{"compound": "NiAg₃In₂", "space_group": "P3̄m1", "method": "HSE06 hybrid DFT", "volume of the conventional unit cell (6 atoms) [Å³]": 105.5, "volume per atom [Å³]": 17.59}
{"compound": "ZrNbN", "space_group": "P4/mmm", "method": "r2SCAN meta-GGA", "volume of the conventional unit cell (9 atoms) [Å³]": 128.2}
{"compound": "Na₆Mn₂Cl₁₁", "space_group": "P1̄", "method": "r²SCAN+U", "volume of the unit cell (Z = 1) [Å³]": 454.1}
{"compound": "Y6GaAs2", "space_group": "P-62m", "method": "PET-MAD-S 1.6 (machine-learned potential)", "unit cell volume (Z = 1) [Å³]": 228.8}
{"compound": "Y2Si", "space_group": "Pnma", "method": "r2SCAN meta-GGA", "volume of the unit cell [Å³]": 306.5, "number of atoms in the cell": 12}
{"compound": "LiCa4Al3N6", "space_group": "Im-3m", "method": "r2SCAN meta-GGA", "cell volume [Å³]": 445.7, "number of formula units Z": 2, "volume per atom [Å³]": 15.92}
{"compound": "B1 cesium fluoride", "method": "DFT (PBE)", "cell volume V [Å³]": 229.2, "number of atoms in the cell": 8}
{"compound": "GaAl₂P₃", "space_group": "I4̄m2", "method": "DFT-LDA", "unit cell volume [Å³]": 241.1, "number of formula units Z": 2}
{"compound": "Mn₃Al₂B₂", "space_group": "Cmmm", "method": "revTPSS", "cell volume V [Å³]": 138.6, "number of formula units Z": 2, "volume per atom [Å³]": 9.900}
{"compound": "RbYBr₄", "space_group": "Cmc2₁", "method": "r2SCAN meta-GGA", "volume of the conventional unit cell [Å³]": 914.4, "number of formula units Z": 4}
{"compound": "AgLaRu2Ge2", "space_group": "P4mm", "method": "r2SCAN meta-GGA", "conventional cell volume [Å³]": 116.6, "number of formula units Z": 1}
{"compound": "CsC₉", "space_group": "P6₃/mmc", "method": "r2SCAN meta-GGA", "cell volume [Å³]": 569.2, "number of atoms in the cell": 40}
{"compound": "Ti5Cr", "space_group": "P4/mmm", "method": "HSE06 hybrid DFT", "unit-cell volume (Z = 1) [Å³]": 97.77}
{"compound": "MgZn₅S₆", "space_group": "P3m1", "method": "PET-OMAD-S (machine-learned potential)", "unit cell volume (12 atoms) [Å³]": 236.9, "volume per atom [Å³]": 19.74}
{"compound": "SnPb₅Te₆", "space_group": "P3̄1m", "method": "r²SCAN+rVV10", "unit-cell volume [Å³]": 412.0, "number of atoms in the cell": 12}
{"compound": "Fe₆TeSe₅", "space_group": "R3", "method": "DFT (PBE)", "unit-cell volume (hexagonal axes) [Å³]": 640.5, "number of formula units Z": 3}
{"compound": "InSbO4", "space_group": "P21/c", "method": "optB86b-vdW", "unit-cell volume (Z = 2) [Å³]": 149.9}
{"compound": "D03 Fe3Ga", "space_group": "Fm-3m", "method": "MS2", "cell volume V [Å³]": 185.4, "number of formula units Z": 4}
{"compound": "TaO₂F (tantalum dioxyfluoride)", "space_group": "P4/mmm", "method": "r²SCAN+rVV10", "volume of the conventional unit cell (Z = 1) [Å³]": 60.12}
{"compound": "ZrTiCu", "space_group": "I4mm", "method": "PET-OMat-S (machine-learned potential)", "volume of the unit cell (6 atoms) [Å³]": 104.4, "volume per atom [Å³]": 17.39}
{"compound": "AlGa₂N₃", "space_group": "Cm", "method": "PET-MAD-S 1.6 (machine-learned potential)", "unit cell volume [Å³]": 265.4, "number of atoms in the cell": 24}
{"compound": "β-MnS", "space_group": "F-43m", "method": "HSEsol", "unit-cell volume [Å³]": 171.0, "number of atoms in the cell": 8, "volume per atom [Å³]": 21.38}
{"compound": "La₂Zn₂Ga", "space_group": "Cmmm", "method": "r2SCAN meta-GGA", "cell volume V (10 atoms) [Å³]": 240.2}
{"compound": "MgPt₂Zn₂Ga₂", "space_group": "R3̄m", "method": "r2SCAN meta-GGA", "volume of the conventional unit cell (hexagonal axes, Z = 3) [Å³]": 333.4, "volume per atom [Å³]": 15.88}